Simulation summary

Task: estimate the DD-RSH-CAM result for Mg at the Al position (MgAl) in alpha-calcium pentafluoroaluminate (remark: further charges may be stable).
Answer: acceptor ionization energy (0/−) 4.81 eV and E_CBM - E(0/−) 9.57 eV

Q: What does r2SCAN+rVV10 with HSE06 band edges give for As at the Se position (AsSe) in 3R-gallium selenide (3a position with (x, y, z) = (0, 0, 0.48))?
A: The acceptor ionization energy (0/−) is 0.06 eV and the E_CBM - E(0/−) is 1.78 eV.

Q: What does r2SCAN+rVV10 with HSE06 band edges give for Al vacancy in defect chalcopyrite CdAl2Te4 (space group I-4) (site 2b at 0 0 0.5) (remark: further charges may be stable)?
A: The E(3+/2+) - E_VBM is 0.33 eV, the E_CBM - E(3+/2+) is 2.24 eV, the E(2+/+) - E_VBM is 0.53 eV, the E_CBM - E(2+/+) is 2.05 eV, the E(+/0) - E_VBM is 0.53 eV and the donor ionization energy (+/0) is 2.04 eV.

Task: estimate the r2SCAN+rVV10 with HSE06 band edges result for a missing S atom (VS) in stibnite (antimony trisulfide) (Wyckoff site 4c, atomic coordinates 0.2, 0.25, 0.31) (remark: further charges may be stable).
Answer: E(2+/0) - E_VBM 1.16 eV and E_CBM - E(2+/0) 0.67 eV

Task: estimate the r2SCAN+rVV10 with HSE06 band edges result for interstitial S (S_i) in Ag3TaS4 (space group P-43m) (remark: further charges may be stable).
Answer: acceptor ionization energy (0/−) 2.33 eV, E_CBM - E(0/−) 0.44 eV, E(−/2−) - E_VBM 2.45 eV and E_CBM - E(−/2−) 0.33 eV

Task: estimate the HSE06 result for interstitial La in LaNbO4 (space group I41/a).
Answer: E(3+/2+) - E_VBM 3.47 eV and E_CBM - E(3+/2+) 2.31 eV

Task: estimate the HSE06 result for Mg at the Cu position (MgCu) in wurtzite-stannite copper zinc silicon selenide.
Answer: E(+/0) - E_VBM 1.73 eV and donor ionization energy (+/0) 0.02 eV

Q: What does r2SCAN with HSE06 band edges give for a missing Ge atom (VGe) in kesterite copper zinc germanium sulfide (remark: further charges may be stable)?
A: The E(2+/+) - E_VBM is 0.26 eV and the E_CBM - E(2+/+) is 1.65 eV.

Task: estimate the HSE06 result for a Se-on-Sn antisite defect (SeSn) in Zn2SnSe4 (space group I-4).
Answer: E(+/0) - E_VBM 0.36 eV, donor ionization energy (+/0) 1.41 eV, acceptor ionization energy (0/−) 1.47 eV and E_CBM - E(0/−) 0.30 eV

Q: What does HSE06 give for an interstitial H atom (H_i) in AlSiO3 (space group P-31m)?
A: The E(+/−) - E_VBM is 3.73 eV and the E_CBM - E(+/−) is 3.08 eV.

Q: What does r2SCAN+rVV10 with HSE06 band edges give for Mg at the Ga position (MgGa) in Ga4Sb3As (space group P-43m)?
A: The acceptor ionization energy (0/−) is 0.02 eV and the E_CBM - E(0/−) is 0.45 eV.

Task: estimate the HSE06 result for N on O's site in Li5TlO4 (space group P42/nmc) (site 8g at 0.25 0.64 0.02).
Answer: E(+/0) - E_VBM 1.35 eV, donor ionization energy (+/0) 1.95 eV, acceptor ionization energy (0/−) 2.57 eV and E_CBM - E(0/−) 0.73 eV

Task: estimate the r2SCAN with HSE06 band edges result for O at the N position (ON) in MgGa2GeN4 (space group I-42m).
Answer: E(+/0) - E_VBM 3.39 eV and donor ionization energy (+/0) 0.03 eV

Task: estimate the r2SCAN+rVV10 with HSE06 band edges result for a substitutional Se dopant (SeP) in black phosphorus.
Answer: E(+/0) - E_VBM 0.12 eV and donor ionization energy (+/0) 0.28 eV

Task: estimate the HSE06 result for cerium replacing bismuth in Sr2Bi2O5 (space group P2_1/m) (site 2e at 0.62 0.25 0.04) (remark: further charges may be stable).
Answer: E(+/0) - E_VBM 2.45 eV and donor ionization energy (+/0) 0.76 eV

Task: estimate the DD-RSH-CAM result for Cu at the Be position (CuBe) in BeCN2 (space group I-42d).
Answer: E(+/0) - E_VBM 0.26 eV, donor ionization energy (+/0) 6.99 eV, acceptor ionization energy (0/−) 3.99 eV and E_CBM - E(0/−) 3.26 eV

Task: estimate the r2SCAN with HSE06 band edges result for C on N's site in Mg2SnGeN4 (space group Pmn21) (site 4b at 0.23 0.82 0.11) (remark: further charges may be stable).
Answer: acceptor ionization energy (0/−) 1.85 eV and E_CBM - E(0/−) 0.88 eV

Task: estimate the r2SCAN with HSE06 band edges result for Si vacancy in Ca3Si8P14 (space group P21/c) (site 4e at 0.08 0.19 0.46) (remark: further charges may be stable).
Answer: E(+/0) - E_VBM 0.15 eV and donor ionization energy (+/0) 1.37 eV

Q: What does r2SCAN give for a defect pair of Sr at the Hf position and an interstitial H atom (Sr_Hf–H_i) in hafnium oxide (space group Pca21) (remark: the host may rearrange around Sr_Hf–H_i(+1))?
A: The E(+/−) - E_VBM is 0.23 eV.

Q: What does r2SCAN give for Y at the Hf position (YHf) in HZO (space group Pc) (ordered alloy phase)?
A: The acceptor ionization energy (0/−) is 0.04 eV.

Task: estimate the HSE06 result for Te on Sb's site in Sb4Se3S3 (space group Pmc21) (site 2b at 0.5 0.21 0.62).
Answer: E(+/−) - E_VBM 1.12 eV and E_CBM - E(+/−) 0.38 eV

Task: estimate the HSE06 result for a S-on-Zn antisite defect (SZn) in Sr2ZnS3 (space group Pnma).
Answer: E(2+/0) - E_VBM 0.73 eV, E_CBM - E(2+/0) 2.65 eV, E(0/2−) - E_VBM 1.58 eV and E_CBM - E(0/2−) 1.80 eV

Task: estimate the r2SCAN with HSE06 band edges result for F at the S position (FS) in CuScS2 (space group P3m1) (1a position with (x, y, z) = (0, 0, 0.62)).
Answer: E(+/0) - E_VBM 1.86 eV and donor ionization energy (+/0) 0.03 eV

Task: estimate the r2SCAN with HSE06 band edges result for interstitial O (O_i) in Pr2(HPO3)3·H2O (space group P21/c) (remark: 4f levels left out).
Answer: E(+/0) - E_VBM 1.11 eV, donor ionization energy (+/0) 6.32 eV, acceptor ionization energy (0/−) 3.06 eV, E_CBM - E(0/−) 4.36 eV, E(−/2−) - E_VBM 4.05 eV and E_CBM - E(−/2−) 3.37 eV